Computed values

crystal  symmetry  case  method  remark  result  lab value
MnS2Zr6  P-62m  -  r2SCAN meta-GGA  -  largest spin moment within a sphere 2.39 μB  -
Ag2PS3  P212121  -  r2SCAN meta-GGA  -  distance to the next valence band 0.00 eV  -
BiPt10Y  Pmmm  -  r2SCAN meta-GGA  -  mean interband ε2 from 800 to 2500 nm 54  -
hafnon (HfO4Si)  -  Ti_Hf–Si_Hf  HSE06 hybrid DFT  another spin is within 0.1 eV  net spin moment (charge -2) 0 μB  -
SiO2  Cc  +1.6% biaxial strain in the (010) plane, other dimensions held  DFT (PBEsol)  -  calculated band gap 5.56 eV  unstrained SiO2 (amorphous, fused silica): band gap 9.0 eV (298 K)
TiPdCu2  Pmmn  -  r2SCAN meta-GGA  -  mean energy of a set of vacancies 1.51 eV  -
Ta2Zr  Fd-3m  -  r2SCAN meta-GGA  -  sizes of spin moments (with spin-orbit coupling, Zr) 0.16 μB; net spin moment (with spin-orbit coupling) 0.55 μB per formula unit  -
Ba3Pd2Sb4  C2/m  (010) face, Ba3Pd2Sb4-terminated, with Ba3Pd2Sb4 beneath  r2SCAN+rVV10  -  outer atoms move out from slab middle (Pd) -0.44 Å  -
BaO4Re  I41/a  -  r2SCAN meta-GGA  -  hole mass (in the ab plane) 21 m_e; hole mass (along c) 10 m_e  -
C3N6Sm2  C2/m  at 600 K  r2SCAN meta-GGA  -  isochoric heat capacity 2.51 MJ/(m³ K); heat capacity weighted anharmonic linewidth percent of frequency 5.3  -
CuHfTiZn  F-43m  -  r2SCAN meta-GGA  -  reflectance (450 nm) 43 %; reflectance (550 nm) 41 %; reflectance (633 nm) 49 %; reflectance (650 nm) 51 %  -
AuPd2Sn4  R-3m  -  r2SCAN meta-GGA  metallic, and in good metals electrons carry most of the heat  bulk over shear modulus 3.48; longitudinal sound speed 3.68 km/s; transverse sound speed 1.68 km/s; mean sound speed 1.89 km/s; Debye temperature 201 K; minimum lattice thermal conductivity 0.50 W/(m K)  -
Si2Zr3  P4/mbm  elements: metals  r2SCAN meta-GGA  -  energy of the cheapest swap of two unlike atoms 4.99 eV  -
PdSn6Sr2  P-3m1  -  r2SCAN meta-GGA  -  bulk modulus 50 GPa  -
Sc5Al  Cmmm  -  r2SCAN meta-GGA  -  bulk modulus 62 GPa  -
IrRhSnZn  F-43m  -  r2SCAN meta-GGA  -  unscreened plasma energy of free electrons 4.97 eV; lowest plasmon 18.27 eV; sunlight absorbed by an opaque piece 46 %; daylight through a 10 nm film 26 %; mean interband ε2 from 800 to 2500 nm 22  -
Hf6MnRu5  Immm  -  r2SCAN meta-GGA  -  states at the Fermi level 0.20 per eV per atom  -
Sr3Si2P4  C2/c  holes  r2SCAN+SOC  The undoped crystal's own electrons and holes change the coefficient by 10 μV/K or more up to 10¹⁸ per cm³ at 900 K, and the second set's often at heavier doping and lower temperature too. Those values hang on the gap, and on giving electrons and holes the same relaxation time. r2SCAN usually makes a gap too narrow. HSE06 gives these bands a gap of 1.56 eV  highest power factor over relaxation time (300 K) 9.3 ×10¹⁰ W/(m K² s); highest power factor over relaxation time (600 K) 17 ×10¹⁰ W/(m K² s); highest power factor over relaxation time (900 K) 23 ×10¹⁰ W/(m K² s)  -
N2Na4O2W  P-1  -  r2SCAN meta-GGA  -  calculated least direct gap with spin-orbit coupling 2.56 eV  -
AlInO6Te  P-31c  -  r2SCAN shifted to the HSE06 gap  -  onset of direct absorption at 1 per μm 4.19 eV; calculated onset above band gap 0.25 eV; onset of direct absorption at 10 per μm 5.77 eV; direct absorption at 589 nm 0.00 per μm; efficiency of an ideal solar cell 0.5 μm thick by direct absorption 0.0 %  -
BaZnSi  P-6m2  -  r2SCAN meta-GGA  -  plasma frequency 1.30 eV; rms Fermi velocity 2.51 ×10⁵ m/s; resistivity times mean free path 103 ×10⁻¹⁶ Ω m²; lowest plasma frequency 0.76 eV; highest plasma frequency 1.49 eV; resistivity times mean free path along best axis 89.0 ×10⁻¹⁶ Ω m²  -
CdO6PuRb2  Fm-3m  -  r2SCAN meta-GGA  -  absorption of a small sphere in water (400 to 700 nm) 11 μm²/μm³; absorption of a small sphere in water (700 to 1350 nm) 7.8 μm²/μm³  -
Ag6SeSF2  P1  -  r2SCAN meta-GGA  signs depend on the cell's orientation  piezoelectric stress coefficient (e11) 0.06 C/m²; piezoelectric stress coefficient (e12) -0.05 C/m²; piezoelectric stress coefficient (e13) 0.10 C/m²; piezoelectric stress coefficient (e14) 0.08 C/m²; piezoelectric stress coefficient (e15) 0.04 C/m²; piezoelectric stress coefficient (e16) -0.25 C/m²  -
Ca2PPd6  C2/m  -  r2SCAN meta-GGA  -  elastic constant (C11) 162 GPa; elastic constant (C12) 81.1 GPa; elastic constant (C13) 105 GPa; elastic constant (C22) 179 GPa; elastic constant (C23) 95.9 GPa; elastic constant (C33) 148 GPa  -
MgO2Zn  Pmc21  at 600 K  r2SCAN meta-GGA  -  median free path (heat carriers) 42 nm; median speed (heat carriers) 3.2 km/s; median lifetime (heat carriers) 12 ps  -
Pt2RuV2  C2/m  -  r2SCAN meta-GGA  -  calculated band gap with spin-orbit coupling 0.00 eV  -
Cr2CoB2  P4/mbm  -  r2SCAN meta-GGA  -  states at the Fermi level 0.47 per eV per atom  -
Tl2TiBr6  Fm-3m  -  r2SCAN+rVV10 shifted to the HSE06 gap  -  refractive index at long wavelengths 2.30; electronic permittivity 5.30; refractive index at 589 nm 2.52; onset of direct absorption at 1 per μm 2.62 eV; calculated onset above band gap 0.15 eV; onset of direct absorption at 10 per μm 2.96 eV  -
FePt  Pmma  -  DFT (PBEsol)  -  magnetic moment 0.00 μB/atom  FePt (L1_0, P4/mmm): saturation moment per atom 1.7 μB (approximate value, magnetometry)
Pd5Se2  C2/c  (310) surface  r2SCAN meta-GGA  -  work function 5.06 eV  -
TiCoSb(110) (F-43m) covered by CoAl(110) (Pm-3m)  -  -  r2SCAN+rVV10  -  shortest distance across 2.44 Å; interface dipole 1.08 eV  -
La3Pt2Si2N3  I4/mmm  -  r2SCAN meta-GGA  -  wavelength (dip in reflectance) 660 nm; reflectance (dip in reflectance) 26 %  -